DFT-r2SCAN predicts that Rb3CuO3 (space group P-1) has a distance to the next valence band of 0.02 eV.
DFT-r2SCAN predicts that ordered Na₀.₅Li₀.₅NbO₂ (space group P3̄m1, No. 164) has an energy above hull of 3 meV/atom, a cohesive energy of 5.89 eV/atom and a density of 5.69 g/cm³.